Computed values

[r²SCAN+SOC] NiCr3As4 (P2/m): spin magnetization = 0.40 T
[r²SCAN] Cu6LuO8 (Fm-3m): modulus of the copper nuclear quadrupole coupling e²Qq/h = 4.33 MHz, highest-frequency Cu NQR line = 2.20 MHz, zz component of the O electric-field-gradient tensor in its principal axis system = -12.0 ×10²¹ V/m², ηQ(O) = 0.14, modulus of the oxygen nuclear quadrupole coupling e²Qq/h = 7.41 MHz, highest-frequency O NQR line = 2.21 MHz
[HSE] (100) Zn5Zr2Sc surface (I4/mmm), film thickness 8.9 Å: WF = 3.94 eV
[r²SCAN+rVV10] potassium lanthanum sulfide (R-3m): occupied S 3p band center relative to the valence band maximum = -0.93 eV
[r²SCAN+rVV10] iodyl disulfate (Pna2_1): minimum S–O interatomic distance = 1.43 angstrom, minimum I–O interatomic distance = 1.76 angstrom
[r²SCAN] MoSi2-type Al2Os, 189Os Mössbauer spectrum: Os isomer shift relative to a ¹⁸⁹Ir source = 0.52 mm/s
[r²SCAN] PtNi4Ca2Ge3 (P-4m2): R(450 nm) = 52 %, R(550 nm) = 54 %, R(633 nm) = 60 %, R(650 nm) = 62 %
[GFN1-xTB (tight binding)] CdGa2O4 (P-42m) (remark: without LO-TO splitting): highest optical phonon frequency at Γ = 542 1/cm
[r²SCAN+D3(BJ)] NbSeS (R3m), 4/4 SL: bulk elastic modulus = 50 GPa
[r²SCAN+rVV10] AuCs2Br4 (P4/mmm): number of electrons in occupied 5p states per Cs atom = 6.0, occupied Cs 5p band center relative to the valence band maximum = -7.78 eV, number of electrons in occupied 5d states per Au atom = 9.5, occupied Au 5d band center relative to the valence band maximum = -3.77 eV, number of electrons in occupied 4p states per Br atom = 5.5, occupied Br 4p band center relative to the valence band maximum = -2.47 eV
[r²SCAN] Al2Hf3B4 (R32): lowest zone-center optical phonon frequency (negative if imaginary) = 114.2 1/cm
[GGA-PBEsol] Ni4Ir3W (I4/mmm), using the WCo3Ni4 cell parameters: average nearest-neighbor distance = 2.466 angstrom, average Ir-site bond length (12 nearest neighbors) = 2.492 angstrom
[dielectric-dependent PBE0] a-Si0.6Y0.4O1.1N0.47–4H-SiC interface (remark: a learned potential made the glass): calculated energy gap of the insulator = 5.73 eV
[AMSET without the carriers' screening of phonons (r²SCAN's bands fitted to HSE06's, with spin-orbit coupling)] Tl2GeSe3 (P-1): relative contribution of polar optical phonons to electron scattering in the pure crystal at 900 K = 92 %, AMSET n-type PF_best/PF_worst at 900 K and the optimal doping for the best axis = 2.4, AMSET power factor at 900 K and optimal electron doping along the most favourable axis = 7.5 μW/(cm K²), electrical conductivity at an electron concentration of 10¹⁹ cm⁻³ and 900 K (AMSET) = 5 S/cm, electron mobility at n = 10¹⁹ cm⁻³ and 900 K (AMSET) = 3 cm²/Vs
[r²SCAN] HfIn3O6 (R-3): formation energy = -2.20 eV atom⁻¹
[GGA-PBEsol] Al4Ga2P3As3 (P-4m2) (remark: doubtful): mean clamped-ion dielectric constant = 9.777, lattice thermal conductivity at room temperature, averaged over x, y and z = 29.85 W/m-K, phonon thermal conductivity perpendicular to the c-axis at room temperature = 35.10 W/m-K, lattice thermal conductivity in the c direction at room temperature = 19.33 W/m-K, lattice thermal conductivity (κxx + κyy + κzz)/3 at room temperature with one isotope per element = 30.25 W/m-K, directionally averaged long-wavelength refractive index = 3.127
[r²SCAN] GaRhMg (I4mm): ħω_p (intraband, unscreened) = 4.80 eV, smallest eigenvalue of the unscreened plasma frequency tensor = 4.70 eV, lowest plasmon energy ħω_pl = 16.99 eV, solar absorptance of an opaque sample = 48 %, visible light transmission (VLT) through a 10 nm film = 33 %, spectral width of the hyperbolic regime = 0.00 eV
[r²SCAN+rVV10] CsRbI2 (P4/mmm): atomic volume = 44.2 Å³/atom
[r²SCAN] AlIn2Y2N5 (R-3m) (remark: doubtful): effective mass of electrons = 0.42 mₑ
[r²SCAN with HSE06 band edges] NbLaCa2O6 (R3), Eu-on-Ca substitution, at (0, 0, 0) on Wyckoff site 3a, growth optimized to form this defect: midgap formation energy = -0.38 eV
[r²SCAN] melt-quenched amorphous Ge0.14Si0.23Se0.63 (remark: a learned potential made the glass): zero-frequency dielectric constant = 8.036
[r²SCAN+rVV10] InGeF3 (P21): DOS effective mass m*_DOS (holes) = 2.2 mₑ, effective valence band density of states (300 K) = 8.4e+19 cm^-3, energy offset between the first and second valence bands = 0.60 eV
[r²SCAN] HgMgS2 (Cm), 300 K: cubic anharmonic force as a percentage of the harmonic force at classical thermal displacements = 26, four-phonon share of heat-carrying phonon scattering in per cent = 26, percentage contribution of tunneling to thermal conductivity = 8
[r²SCAN+rVV10] RuV8 (I4/mmm): mean density of states in a window of roughly ±0.4 eV centred on EF = 1.176 states/eV per atom
[r²SCAN and r²SCAN+rVV10] Sr2CaP2 (Cmc21): highest infrared-active longitudinal optical mode frequency = 346 1/cm
[r²SCAN+rVV10] Ti3S5Se (Cm), using the Ge3S5Se cell parameters: lowest zone-center optical phonon frequency (negative if imaginary) = 73.00 1/cm
[r²SCAN] Mg4CoZn (I4/mcm): cobalt 3d density of states at the Fermi energy per eV per cobalt atom = 0.84, zinc 3d density of states at the Fermi energy per eV per zinc atom = 0.005
[r²SCAN+rVV10 shifted to the HSE06 gap] AlBa3As3 (Pnma): calculated onset energy in excess of the band gap Eg = 0.33 eV, energy at which direct absorption first reaches 10 per micrometre = 2.27 eV, direct absorption coefficient at 589 nm = 5.6 per μm, ideal solar cell efficiency η (thickness L = 0.5 μm, direct absorption) = 22.4 %
[r²SCAN+rVV10] V2NiAg2Te6 (P-1): minimum Ni–Te interatomic distance = 2.57 angstrom, minimum Ag–Te interatomic distance = 2.67 angstrom, minimum V–Te interatomic distance = 2.69 angstrom
[r²SCAN+SOC] C3H5N5 (P2_1/c): spin splitting ΔEVB = 0.00 meV, valence-band spin-splitting constant = 0.00 eV Å, conduction-electron spin splitting = 0.00 meV, spin-splitting coefficient α for conduction electrons = 0.00 eV Å
[G0W0 with spin-orbit coupling] AsS3 (P321): calculated band-gap energy = 3.38 eV
[RPBE] aluminum tribromide (P2_1/c) (remark: it relaxed far from the starting structure): calculated band-gap energy = 4.33 eV